DFT results

According to r2SCAN, Ca2NiAgN (space group P4/mmm) has an absorption of a small sphere in water (400 to 700 nm) of 26 μm²/μm³ and an absorption of a small sphere in water (700 to 1350 nm) of 5.4 μm²/μm³.
According to r2SCAN, PtNi₂V (space group I4/mmm, #139) has an absorption of a small sphere in water (400 to 700 nm) of 7.2 μm²/μm³ and an absorption of a small sphere in water (700 to 1350 nm) of 2.6 μm²/μm³.
According to r2SCAN, Heusler LiNi2Ge (space group Fm-3m) has an absorption of a small sphere in water (400 to 700 nm) of 25 μm²/μm³ and an absorption of a small sphere in water (700 to 1350 nm) of 7.8 μm²/μm³.
According to r2SCAN, Rh₂YP (space group Cmcm, #63) has an absorption of a small sphere in water (400 to 700 nm) of 16 μm²/μm³ and an absorption of a small sphere in water (700 to 1350 nm) of 4.8 μm²/μm³.
At the r2SCAN level, Ba2Pd4InSn (space group P-3m1) shows an absorption of a small sphere in water (400 to 700 nm) of 31 μm²/μm³ and an absorption of a small sphere in water (700 to 1350 nm) of 6.9 μm²/μm³.
At the r2SCAN level, ScPd₂O₄ (space group I4₁/a, #88) shows an absorption of a small sphere in water (400 to 700 nm) of 6.8 μm²/μm³ and an absorption of a small sphere in water (700 to 1350 nm) of 13 μm²/μm³.
According to r2SCAN+rVV10, SnLa₂Se (space group Cmcm, #63) has an absorption of a small sphere in water (400 to 700 nm) of 21 μm²/μm³ and an absorption of a small sphere in water (700 to 1350 nm) of 10 μm²/μm³.
At the r2SCAN level, InRh₅Ca₂B₂ (space group P4/mbm, #127) shows an absorption of a small sphere in water (400 to 700 nm) of 18 μm²/μm³ and an absorption of a small sphere in water (700 to 1350 nm) of 7.5 μm²/μm³.